When PtRhCo8 in P4/m (+3% biaxial strain in the (001) plane) is calculated with PBEsol+DMFT, the Sommerfeld coefficient is 189.5 mJ/(mol K²).